Calculations on the Ba-Al-Sn compound BaAlSn (Pnma, No. 62) with r²SCAN yield an interband ε2 (0.5 eV) of 21, an interband ε2 (0.75 eV) of 22, an interband ε2 (1 eV) of 24, an interband ε2 (1.25 eV) of 17, an interband ε2 (1.5 eV) of 15 and an interband ε2 (2 eV) of 14.

Calculations on the Y-Tc compound YTc2 (P63/mmc, No. 194) with r²SCAN yield an interband ε2 (3 eV) of 18 and an interband ε2 (5 eV) of 7.5.

With r²SCAN, we obtain for the Cu-Sn compound Cu2Sn3 (P63/mmc, No. 194) an interband ε2 (0.5 eV) of 125, an interband ε2 (0.75 eV) of 88, an interband ε2 (1 eV) of 61, an interband ε2 (1.25 eV) of 38, an interband ε2 (1.5 eV) of 34 and an interband ε2 (2 eV) of 20.

Calculations on AgCu3Se3 (R-3) with r²SCAN yield an interband ε2 (3 eV) of 4.1 and an interband ε2 (5 eV) of 6.8.

With r²SCAN, we obtain for the Rh-Cu-Zn-In compound RhCuZnIn (F-43m, No. 216) an interband ε2 (0.5 eV) of 36, an interband ε2 (0.75 eV) of 12, an interband ε2 (1 eV) of 4.9, an interband ε2 (1.25 eV) of 2.6, an interband ε2 (1.5 eV) of 3.5 and an interband ε2 (2 eV) of 7.7.

Calculations on Hf2SnP (hafnium tin phosphide) (R3m, No. 160) with r²SCAN yield an interband ε2 (3 eV) of 17 and an interband ε2 (5 eV) of 10.

Calculations on the Ti-Pd-In compound Ti2Pd3In2 (R-3m, No. 166) with r²SCAN yield an interband ε2 (3 eV) of 17 and an interband ε2 (5 eV) of 8.1.

With r²SCAN, we obtain for ScVRu2 (Fm-3m) an interband ε2 (0.5 eV) of 70, an interband ε2 (0.75 eV) of 43, an interband ε2 (1 eV) of 34, an interband ε2 (1.25 eV) of 41, an interband ε2 (1.5 eV) of 42 and an interband ε2 (2 eV) of 35.